1. AgCuPO4 in P21/c: r2SCAN O 2p electron count per atom (filled states) 5.1, O 2p-band center vs. VBM (occupied states) -4.12 eV
2. tetragonal TiMnPt$_{14}$ in P4/mmm: r2SCAN Ti 3d electron count per atom (filled states) 2.7, occupied Ti 3d band centre relative to E$_{F}$ -3.03 eV, Mn 3d electron count per atom (filled states) 5.5, occupied Mn 3d band centre relative to E$_{F}$ -2.89 eV, Pt 5d electron count per atom (filled states) 8.9, occupied Pt 5d band centre relative to E$_{F}$ -3.48 eV
3. rhombohedral Tl$_{2}$PbCr$_{2}$O$_{8}$ in R$\bar{3}$m: r2SCAN Tl 6s electron count per atom (filled states) 1.8, Tl 6s-band center vs. VBM (occupied states) -2.33 eV, Tl 6p electron count per atom (filled states) 0.5, Tl 6p-band center vs. VBM (occupied states) -3.30 eV, Pb 6s electron count per atom (filled states) 1.9, Pb 6s-band center vs. VBM (occupied states) -5.40 eV
4. tetragonal LaMoMnSi$_{2}$ in I$\bar{4}$m2: r2SCAN La 5d electron count per atom (filled states) 2.3, occupied La 5d band centre relative to E$_{F}$ -2.67 eV, La 4f electron count per atom (filled states) 0.2, occupied La 4f band centre relative to E$_{F}$ -1.79 eV, Mo 4d electron count per atom (filled states) 5.5, occupied Mo 4d band centre relative to E$_{F}$ -2.12 eV
5. monoclinic Sr$_{4}$Cu$_{2}$O$_{7}$ in P2$_{1}$/c: r2SCAN Cu 3d electron count per atom (filled states) 9.0, Cu 3d-band center vs. VBM (occupied states) -2.91 eV, O 2p electron count per atom (filled states) 5.2, O 2p-band center vs. VBM (occupied states) -1.83 eV
6. V2FeCoIr2Al2 in P-4m2: r2SCAN Ir 5d electron count per atom (filled states) 8.0, occupied Ir 5d band centre relative to E$_{F}$ -4.04 eV, Al 3p electron count per atom (filled states) 2.6, occupied Al 3p band centre relative to E$_{F}$ -4.24 eV
7. La2PtCu3 in Pmm2: r2SCAN La 5d electron count per atom (filled states) 2.2, occupied La 5d band centre relative to E$_{F}$ -2.56 eV, La 4f electron count per atom (filled states) 0.2, occupied La 4f band centre relative to E$_{F}$ -2.25 eV, Pt 5d electron count per atom (filled states) 9.0, occupied Pt 5d band centre relative to E$_{F}$ -3.40 eV
8. La3MnIn3Ge2 in P-62m: r2SCAN Ge 4p electron count per atom (filled states) 2.8, occupied Ge 4p band centre relative to E$_{F}$ -2.27 eV
9. tetragonal Mn$_{2}$IrS$_{4}$ in P4$_{1}$22: r2SCAN Mn 3d electron count per atom (filled states) 5.3, Mn 3d-band center vs. VBM (occupied states) -3.18 eV, Ir 5d electron count per atom (filled states) 7.5, Ir 5d-band center vs. VBM (occupied states) -2.89 eV, S 3p electron count per atom (filled states) 4.7, S 3p-band center vs. VBM (occupied states) -3.85 eV
10. monoclinic PtSnSb in P2$_{1}$/c: r2SCAN Sb 5s electron count per atom (filled states) 1.7, occupied Sb 5s band centre relative to E$_{F}$ -9.38 eV, Sb 5p electron count per atom (filled states) 3.3, occupied Sb 5p band centre relative to E$_{F}$ -3.19 eV
11. trigonal GeSi$_{7}$O$_{16}$ in P3$_{1}$21: r2SCAN Ge 4s electron count per atom (filled states) 0.5, Ge 4s-band center vs. VBM (occupied states) -7.95 eV, Ge 4p electron count per atom (filled states) 1.0, Ge 4p-band center vs. VBM (occupied states) -4.42 eV, Si 3p electron count per atom (filled states) 0.9, Si 3p-band center vs. VBM (occupied states) -4.44 eV
12. monoclinic ScHf$_{3}$Pd$_{4}$ in Pm: r2SCAN Sc 3d electron count per atom (filled states) 1.7, occupied Sc 3d band centre relative to E$_{F}$ -2.26 eV, Hf 5d electron count per atom (filled states) 2.9, occupied Hf 5d band centre relative to E$_{F}$ -2.56 eV, Pd 4d electron count per atom (filled states) 9.2, occupied Pd 4d band centre relative to E$_{F}$ -4.08 eV